Simulation summary

formula & symmetry & functional & absorption cross section per unit volume of a small sphere in water from 400 to 700 nm [μm²/μm³] & absorption cross section per unit volume of a small sphere in water from 700 to 1350 nm [μm²/μm³] \\
\hline
PaPtBe & P63/mmc & r²SCAN & 13 & 4.0 \\